r2SCAN with spin–orbit coupling run on TlHP₂O₇ (P2₁/c, #14), electrons as charge carriers finished: S at carrier concentration 1e+18 cm⁻³ and T = 300 K = -418 uV/K, S at carrier concentration 1e+19 cm⁻³ and T = 300 K = -226 uV/K, S at carrier concentration 1e+20 cm⁻³ and T = 300 K = -76 uV/K
HSE06 with spin–orbit coupling run on gamma-ZnCl₂, electrons as charge carriers finished: S at carrier concentration 1e+18 cm⁻³ and T = 300 K = -368 uV/K, S at carrier concentration 1e+19 cm⁻³ and T = 300 K = -182 uV/K, S at carrier concentration 1e+20 cm⁻³ and T = 300 K = -53 uV/K
r2SCAN with spin–orbit coupling run on CTAS (TaAl₃Ca₃Si₂O₁₄), holes (remark: The holes are so heavy that they may hop rather than move in bands, which the calculation assumes) finished: S at carrier concentration 1e+18 cm⁻³ and T = 300 K = 752 uV/K, S at carrier concentration 1e+19 cm⁻³ and T = 300 K = 554 uV/K, S at carrier concentration 1e+20 cm⁻³ and T = 300 K = 359 uV/K, S at carrier concentration 1e+21 cm⁻³ and T = 300 K = 175 uV/K
r2SCAN with spin–orbit coupling run on Ba₂NBr (R3̄m, #166), holes (remark: The undoped crystal's own electrons and holes change the coefficient by 10 μV/K or more up to 10¹⁸ per cm³ at 900 K, and the second set's often at heavier doping and lower temperature too. Those values hang on the gap, and on giving electrons and holes the same relaxation time. r2SCAN usually makes a gap too narrow. HSE06 gives these bands a gap of 1.90 eV) finished: S at carrier concentration 1e+18 cm⁻³ and T = 300 K = 688 uV/K, S at carrier concentration 1e+19 cm⁻³ and T = 300 K = 490 uV/K, S at carrier concentration 1e+20 cm⁻³ and T = 300 K = 295 uV/K, S at carrier concentration 1e+21 cm⁻³ and T = 300 K = 121 uV/K
r2SCAN with spin–orbit coupling run on ZrHf₃O₈ (I4̄2m, #121), holes finished: S at carrier concentration 1e+18 cm⁻³ and T = 300 K = 785 uV/K, S at carrier concentration 1e+19 cm⁻³ and T = 300 K = 587 uV/K, S at carrier concentration 1e+20 cm⁻³ and T = 300 K = 390 uV/K, S at carrier concentration 1e+21 cm⁻³ and T = 300 K = 202 uV/K
HSE06 with spin–orbit coupling run on Zr₂La₂O₇ (Cmc2₁, #36), electrons as charge carriers finished: S at carrier concentration 1e+18 cm⁻³ and T = 300 K = -550 uV/K, S at carrier concentration 1e+19 cm⁻³ and T = 300 K = -353 uV/K, S at carrier concentration 1e+20 cm⁻³ and T = 300 K = -167 uV/K, S at carrier concentration 1e+21 cm⁻³ and T = 300 K = -26 uV/K
r2SCAN with spin–orbit coupling run on MoCaN₃ (C2/m, #12), electrons as charge carriers (remark: The undoped crystal's own electrons and holes change the coefficient by 10 μV/K or more up to 10¹⁹ per cm³ at 900 K, and the second set's often at heavier doping and lower temperature too. Those values hang on the gap, and on giving electrons and holes the same relaxation time. r2SCAN usually makes a gap too narrow. HSE06 gives these bands a gap of 1.73 eV) finished: S at carrier concentration 1e+18 cm⁻³ and T = 300 K = -740 uV/K, S at carrier concentration 1e+19 cm⁻³ and T = 300 K = -542 uV/K, S at carrier concentration 1e+20 cm⁻³ and T = 300 K = -348 uV/K, S at carrier concentration 1e+21 cm⁻³ and T = 300 K = -171 uV/K
r2SCAN with spin–orbit coupling run on α-quartz SiO₂ (P3₂21, #154), holes finished: S at carrier concentration 1e+18 cm⁻³ and T = 300 K = 811 uV/K, S at carrier concentration 1e+19 cm⁻³ and T = 300 K = 612 uV/K, S at carrier concentration 1e+20 cm⁻³ and T = 300 K = 414 uV/K, S at carrier concentration 1e+21 cm⁻³ and T = 300 K = 220 uV/K
HSE06 with spin–orbit coupling run on cubic elpasolite YKCs₂F₆, holes (remark: The holes are so heavy that they may hop rather than move in bands, which the calculation assumes) finished: S at carrier concentration 1e+18 cm⁻³ and T = 300 K = 868 uV/K, S at carrier concentration 1e+19 cm⁻³ and T = 300 K = 670 uV/K, S at carrier concentration 1e+20 cm⁻³ and T = 300 K = 472 uV/K, S at carrier concentration 1e+21 cm⁻³ and T = 300 K = 274 uV/K
r2SCAN with spin–orbit coupling run on MoCa₃O₆ (R3̄, #148), holes (remark: The holes are so heavy that they may hop rather than move in bands, which the calculation assumes) finished: S at carrier concentration 1e+18 cm⁻³ and T = 300 K = 777 uV/K, S at carrier concentration 1e+19 cm⁻³ and T = 300 K = 579 uV/K, S at carrier concentration 1e+20 cm⁻³ and T = 300 K = 380 uV/K, S at carrier concentration 1e+21 cm⁻³ and T = 300 K = 180 uV/K
HSE06 with spin–orbit coupling run on Ba₃Te₄O₁₁ (P1̄, #2), electrons as charge carriers finished: S at carrier concentration 1e+18 cm⁻³ and T = 300 K = -615 uV/K, S at carrier concentration 1e+19 cm⁻³ and T = 300 K = -417 uV/K, S at carrier concentration 1e+20 cm⁻³ and T = 300 K = -221 uV/K, S at carrier concentration 1e+21 cm⁻³ and T = 300 K = -38 uV/K
HSE06 with spin–orbit coupling run on SnAg₄P₁₀ (R3m, #160), holes finished: S at carrier concentration 1e+18 cm⁻³ and T = 300 K = 0 uV/K, S at carrier concentration 1e+19 cm⁻³ and T = 300 K = 128 uV/K, S at carrier concentration 1e+20 cm⁻³ and T = 300 K = 55 uV/K
r2SCAN with spin–orbit coupling run on Nb2Ir2InSb (I-42d), holes (remark: The undoped crystal's own electrons and holes change the coefficient by 10 μV/K or more up to 10¹⁸ per cm³ at 600 K and up to 10¹⁹ at 900 K, and the second set's often at heavier doping and lower temperature too. Those values, of which some even have their sign reversed, hang on the gap, and on giving electrons and holes the same relaxation time. HSE06 gives these bands a gap of 1.00 eV) finished: S at carrier concentration 1e+18 cm⁻³ and T = 300 K = 450 uV/K, S at carrier concentration 1e+19 cm⁻³ and T = 300 K = 256 uV/K, S at carrier concentration 1e+20 cm⁻³ and T = 300 K = 97 uV/K, S at carrier concentration 1e+21 cm⁻³ and T = 300 K = 56 uV/K
r2SCAN with spin–orbit coupling run on Ba3SnP3 (P21/c), holes (remark: The undoped crystal's own electrons and holes change the coefficient by 10 μV/K or more up to 10¹⁸ per cm³ at 900 K, and the second set's often at heavier doping and lower temperature too. Those values hang on the gap, and on giving electrons and holes the same relaxation time. r2SCAN usually makes a gap too narrow. HSE06 gives these bands a gap of 1.37 eV) finished: S at carrier concentration 1e+18 cm⁻³ and T = 300 K = 502 uV/K, S at carrier concentration 1e+19 cm⁻³ and T = 300 K = 306 uV/K, S at carrier concentration 1e+20 cm⁻³ and T = 300 K = 134 uV/K
r2SCAN with spin–orbit coupling run on LiScSiO4 (Pnma), electrons finished: S at carrier concentration 1e+18 cm⁻³ and T = 300 K = -688 uV/K, S at carrier concentration 1e+19 cm⁻³ and T = 300 K = -490 uV/K, S at carrier concentration 1e+20 cm⁻³ and T = 300 K = -301 uV/K, S at carrier concentration 1e+21 cm⁻³ and T = 300 K = -148 uV/K
HSE06 with spin–orbit coupling run on δ-MgB₂H₈, electrons as charge carriers finished: S at carrier concentration 1e+18 cm⁻³ and T = 300 K = -431 uV/K, S at carrier concentration 1e+19 cm⁻³ and T = 300 K = -238 uV/K, S at carrier concentration 1e+20 cm⁻³ and T = 300 K = -83 uV/K